Computed values

When the (10-10) face of Mo2C (#162) (terminated by a half layer of Mo2C over Mo2C) is calculated with r²SCAN, the E_vac − EF is 3.91 eV. Experimentally, Mo2C (phase not stated) has a work function of 4.74 eV.
We ran GGA-PBEsol on the (110) face of ZrTi2Ru3 (#123) (6.6 Å film) and found that its E_vac − EF is 4.52 eV.